First-principles data

Ba2Au6GeSi (space group C2/m); DFT (r2SCAN); unscreened Drude plasma energy: 4.43 eV; first (lowest) plasmon energy: 10.69 eV; −Re(ε)/Im(ε) at a wavelength of 633 nm: 0.43; solar-weighted absorptance of an optically thick sample: 38 %; T_lum (film thickness 10 nm): 33 %; spectral extent of optical hyperbolicity: 0.00 eV
tetragonal CaMg8 (space group No. 139); DFT (r2SCAN); unscreened Drude plasma energy: 5.90 eV; minimum Drude plasma frequency over polarization directions: 5.63 eV; first (lowest) plasmon energy: 10.58 eV; −Re(ε)/Im(ε) at a wavelength of 633 nm: 2.4; solar-weighted absorptance of an optically thick sample: 13 %; T_lum (film thickness 10 nm): 29 %
orthorhombic VCr2Ir5 (space group No. 71); DFT (r2SCAN); unscreened Drude plasma energy: 5.59 eV; minimum Drude plasma frequency over polarization directions: 5.28 eV; solar-weighted absorptance of an optically thick sample: 33 %; T_lum (film thickness 10 nm): 9 %; spectral extent of optical hyperbolicity: 0.00 eV; mean imaginary part of the interband dielectric function from 800 to 2500 nm: 52
tetragonal USbS (space group No. 129); DFT (r2SCAN); unscreened Drude plasma energy: 4.18 eV; minimum Drude plasma frequency over polarization directions: 0.61 eV; first (lowest) plasmon energy: 16.56 eV; solar-weighted absorptance of an optically thick sample: 50 %; spectral extent of optical hyperbolicity: 0.61 eV